Computed values

The vacancy–germanium complex (V$_{N}$–Ge$_{Al}$) in AlN was studied in HSE06 hybrid DFT, where its metastable acceptor level (0/−1) above E$_v$ equals 4.73 eV, its metastable acceptor level (0/−1) below E$_c$ equals 0.87 eV, its metastable double acceptor level (−1/−2) above E$_v$ equals 4.72 eV and its metastable double acceptor level (−1/−2) below E$_c$ equals 0.88 eV.

Within r2SCAN+rVV10 shifted to the HSE06 gap, CsNaTlSb (R3m) is found to have a theoretical absorption threshold measured from the band-gap energy of 0.30 eV, a photon energy hν at the 10 per micron onset of direct absorption of 1.42 eV, a direct absorption coefficient at 589 nm of 24 per μm and an ideal PCE at 0.5 μm absorber thickness (direct transitions only) of 24.1 %.

Within r2SCAN with HSE06 band edges, a nitrogen monovacancy in tetragonal Sr$_2$ZnN$_2$ (I4/mmm, #139) (in the growth that favours it most) (remark: further charges may be stable) is found to have a formation energy for E$_F$ in the middle of the band gap of -0.18 eV.

A native selenium interstitial in orthorhombic Cd$_4$Se$_3$S (Pmn2$_1$, #31) (in the growth that favours it most) was studied in r2SCAN+rVV10 with HSE06 band edges, where its formation energy for E$_F$ in the middle of the band gap equals 1.40 eV.